DFT results

At the hybrid DFT (HSE06) level, Sr2Ga2B2O5(BO3)2 (#5) shows a theoretical band gap Eg of 5.91 eV.
According to r2SCAN+rVV10, Na4HgAs2 (R-3m) has a net magnetic moment μ of 0.00 μ_B/atom.
At the DFT (r2SCAN) level, YTaC2 (#59) shows a formation enthalpy of -0.50 eV atom⁻¹.
At the rev-vdW-DF2 level, SiHBr3·H2O (#1) shows a ρ of 3.18 g cm⁻³.